Simulation summary

Task: estimate the PET-MAD-S 1.6 (machine-learned potential) result for rhombohedral PbSnSSe (#166).
Answer: conventional cell volume (hexagonal axes, 24 atoms) 651.0 Å³